Simulation summary

Task: estimate the r²SCAN result for rhombohedral Ba₂BiSbO₆.
Answer: unit cell volume (hexagonal axes, Z = 3) 471.6 Å³ and volume per atom 15.72 Å³

Task: estimate the MACE-MPA-0 (machine-learned potential) result for AlGaSe₅ (I4̄).
Answer: unit cell volume (14 atoms) 363.6 Å³

Task: estimate the r2SCAN+rVV10 result for RbK₂PuI₆ (R3).
Answer: unit cell volume (hexagonal axes, 30 atoms) 1451 Å³ and volume per atom 48.36 Å³

Task: estimate the PBEsol+D3(BJ) result for Ba₂CdH₆ (Fm3̄m).
Answer: unit cell volume 497.1 Å³ and number of atoms in the cell 36

Task: estimate the r2SCAN+rVV10 result for PtPoO₄ (P2/c).
Answer: unit cell volume (12 atoms) 151.6 Å³

Task: estimate the MS-PBEl result for Nb₂NiSi₂ (Immm).
Answer: unit cell volume (Z = 2) 141.2 Å³ and volume per atom 14.12 Å³

Q: What does r2SCAN-L give for CdZn3O4 (P-4m2)?
A: The unit cell volume (8 atoms) is 104.2 Å³ and the volume per atom is 13.03 Å³.

Task: estimate the LDA result for Zr₃Sc₂Zn (P4/mmm).
Answer: unit cell volume (6 atoms) 121.7 Å³

Task: estimate the r²SCAN result for Ho₂Hg₃Pb₃ (Pmmm).
Answer: unit cell volume 203.8 Å³ and number of formula units Z 1

Task: estimate the r²SCAN result for Co3NiPt5 (Imm2).
Answer: unit cell volume 244.4 Å³ and number of formula units Z 2

Q: What does optB86b-vdW give for NaOCN (R3m)?
A: The unit cell volume (hexagonal axes) is 169.0 Å³, the number of formula units Z is 3 and the volume per atom is 14.08 Å³.

Task: estimate the r²SCAN result for Cs₂VF₆ (I4/mmm).
Answer: unit cell volume 363.1 Å³ and number of atoms in the cell 18

Q: What does r²SCAN give for Cr₂CoB₂ (Cmmm)?
A: The unit cell volume is 90.50 Å³, the number of formula units Z is 2 and the volume per atom is 9.050 Å³.

Q: What does r²SCAN give for Ca2DySi3 (Cmcm)?
A: The unit cell volume (Z = 4) is 548.2 Å³.

Q: What does LDA give for In₂TeP (Imma)?
A: The unit cell volume (16 atoms) is 408.2 Å³.

Q: What does PET-OMat-S (machine-learned potential) give for In₃GaNAs₃ (P3m1)?
A: The unit cell volume is 196.6 Å³ and the number of atoms in the cell is 8.

Q: What does LDA give for SrCa₂Sb₂ (P3̄m1)?
A: The unit cell volume (Z = 1) is 168.9 Å³.

Task: estimate the PET-OMat-S (machine-learned potential) result for ZrWC₂ (R3̄m).
Answer: unit cell volume (hexagonal axes) 138.6 Å³, number of formula units Z 3 and volume per atom 11.55 Å³

Task: estimate the GGA-PBEsol result for HfSn2GeO8 (Cmmm).
Answer: unit cell volume 277.4 Å³ and number of formula units Z 2

Q: What does MACE-MPA-0 (machine-learned potential) give for PbNb₆O₁₆ (Amm2)?
A: The unit cell volume is 630.3 Å³ and the number of formula units Z is 2.

Task: estimate the r²SCAN result for Ba₄RhAu₂ (C2/m).
Answer: unit cell volume (14 atoms) 547.3 Å³

Q: What does PET-OMAD-S (machine-learned potential) give for InCdBiCl₆ (P312)?
A: The unit cell volume is 278.1 Å³ and the number of atoms in the cell is 9.

Q: What does PBE+D3 give for cassiterite (tin dioxide)?
A: The unit cell volume is 74.22 Å³ and the number of formula units Z is 2.

Task: estimate the r2SCAN+D4 result for Ag2ZrCl6 (P-31m).
Answer: unit cell volume (9 atoms) 216.6 Å³

Task: estimate the r²SCAN result for Mn₇B₃ (P6₃mc).
Answer: unit cell volume 209.2 Å³ and number of atoms in the cell 20

Q: What does GGA-PBEsol give for CrFeRh₂ (Pmmm) (remark: doubtful)?
A: The unit cell volume is 49.92 Å³ and the number of formula units Z is 1.

Q: What does HSE give for SnO (tin monoxide) (P2₁3)?
A: The unit cell volume (8 atoms) is 145.8 Å³ and the volume per atom is 18.22 Å³.

Task: estimate the r²SCAN result for W2CoBe2 (Immm).
Answer: unit cell volume 110.5 Å³ and number of atoms in the cell 10

Q: What does HSE give for Cu₂Pt (Cmcm)?
A: The unit cell volume is 158.1 Å³ and the number of formula units Z is 4.

Q: What does SevenNet-l3i5 (machine-learned potential) give for La₃ScO₆ (Pm)?
A: The unit cell volume (10 atoms) is 159.2 Å³.

Task: estimate the r2SCAN+rVV10 result for CsTiF₄ (P4/mmm).
Answer: unit cell volume 103.8 Å³ and number of formula units Z 1

Task: estimate the GGA-PBEsol result for PbSi₂CGe₂ (P3m1).
Answer: unit cell volume 109.8 Å³ and number of atoms in the cell 6